First-principles data

At the DFT-r2SCAN level, La2Pt4Al3Si (P-4m2) (remark: elastically unstable) shows a volumetric mass density of 10.1 g/cm³.

According to r2SCAN+rVV10, Si0.48Al0.4Ca0.12O1.417N0.175 glass (remark: a learned potential made the glass) has a gravimetric density of 2.754 g/cm³, a Young's modulus E of 104.362 GPa, a mean cation coordination number of 4.361, an average nearest-neighbor bond length of 1.837 angstrom and a formation energy of -2.875 eV atom⁻¹.

At the DFT-r2SCAN level, Cu3HfS4 (Amm2) shows a volumetric mass density of 5.77 g/cm³.

At the r2SCAN+rVV10 level, 73Ta2O5·27Al2O3 glass (remark: a learned potential made the glass) shows a specific mass of 6.73 g/cm³.

According to DFT-r2SCAN, PbGe12Si3 (P3m1) has a volumetric mass density of 5.198 g/cm³, a nearest-neighbor distance averaged over all atoms of 2.446 angstrom, a lattice parameter along the a axis of 4.014 angstrom, a unit cell dimension c of 26.63 angstrom and an average of the 4 shortest interatomic distances from the Pb site of 2.644 angstrom.

At the r2SCAN+rVV10 level, ZnGe2Sb2 (C2/m) shows a volumetric mass density of 5.57 g/cm³, an E_coh of 3.06 eV atom⁻¹ and a N(EF) of 0.052 per eV per atom.

In experiments on S (Fddd), the density is 2.046 g/cm³ (293 K) and the cohesive energy is 2.86 eV per atom (0 K). At the r2SCAN+rVV10 level, S (P3_121) (non-spin-polarized) shows a volumetric mass density of 2.15 g/cm³ and an E_coh of 3.03 eV atom⁻¹.

At the DFT-r2SCAN level, NdPt2Ge2 (P4/nmm) shows a volumetric mass density of 11.9 g/cm³.

According to DFT-r2SCAN, Sc8FeCu2 (C2/m) has a volumetric mass density of 4.10 g/cm³, a decomposition energy ΔEd (compound minus competing phases) of 26 meV per atom, an E_coh of 4.17 eV atom⁻¹ and a N(EF) of 0.39 per eV per atom.

At the DFT-r2SCAN level, BeGeAsP (Cc) shows a volumetric mass density of 4.19 g/cm³, a decomposition energy ΔEd (compound minus competing phases) of 3 meV per atom and an E_coh of 3.77 eV atom⁻¹.

At the DFT-r2SCAN level, Zr3TiTe4 (P-6m2) shows a volumetric mass density of 7.33 g/cm³, a decomposition energy ΔEd (compound minus competing phases) of 44 meV per atom, an E_coh of 4.80 eV atom⁻¹ and a N(EF) of 0.16 per eV per atom.

At the DFT-r2SCAN level, TaON (C2/m) shows a volumetric mass density of 8.68 g/cm³, a decomposition energy ΔEd (compound minus competing phases) of 44 meV per atom and an E_coh of 7.30 eV atom⁻¹.